First-principles data

At the r2SCAN level, tetragonal LaRu$_{4}$B$_{4}$ [No. 86] shows a Bader partial charge averaged over La sites of 1.63 e, a Bader partial charge averaged over Ru sites of -0.15 e and a Bader partial charge averaged over B sites of -0.26 e.

According to r2SCAN, trigonal CsZnScF$_{6}$ [No. 149] has an enthalpy of formation of -3.45 eV per atom.

At the r2SCAN level, orthorhombic Sc$_{11}$Ag$_{15}$Ge$_{21}$ [No. 25] (spin-restricted) shows a density ρ of 6.65 g cm⁻³, a cohesive energy of 3.95 eV per atom and a total density of states (TDOS) at E$_{F}$ of 0.239 per eV per atom.

At the r2SCAN+rVV10 level, Fm-3m Pt(110) on P21/c Ca3WO6(010) (remark: this method failed a lab check: work of separation) shows an ideal work of separation (W$_{sep}$) of 1.73 J m⁻².